First-principles data

With r²SCAN+rVV10, we obtain for zinc-blende BePo (F-43m) a unit-cell volume of 199.8 Å³ and a number of formula units Z of 4.
Calculations on triclinic Mg7TcBe8Si16P32 (#1) with r2SCAN meta-GGA yield a cell volume V of 1192 Å³ and a number of formula units Z of 1.